Compound	Space group	Functional	Remark	Result
K3Na2SiP3	Cmce	LAK	-	net moment per formula unit 0.00 μB
SmLa2O4Cl	#123	r2SCAN meta-GGA	another spin order may be lower	total magnetic moment per formula unit 5.00 μB
Ni2FeCrO5	#12	r2SCAN+U	-	total magnetic moment 0.00 μB/formula unit
Ba16TiSn7O32	#12	r2SCANh	-	net magnetic moment 0.00 μB/formula unit
Ca2Zr2N3	R-3m	optB86b-vdW	-	magnetic moment per formula unit 0.00 μB
In3W4Se11	#147	vdW-DF3-opt2	-	magnetic moment per formula unit 0.00 μB
SrCu3Si4O12	Im-3	r2SCAN meta-GGA	another spin order may be lower	magnetic moment 3.0 μB per formula unit
Na4Cd3PuO8	R-3m	r2SCAN meta-GGA	-	magnetic moment 2.00 μB/formula unit
Tl3MoBr5	#12	r2SCAN+U	-	total spin moment 0.00 μB per formula unit
Rb3GaF6	Fm-3m	r2SCAN+rVV10	-	magnetic moment 0.00 μB per formula unit
Li2AuBi	F-43m	r2SCAN+rVV10	-	magnetic moment 0.00 μB per formula unit
BaMg2P2	#164	LAK	-	net magnetic moment 0.00 μB/formula unit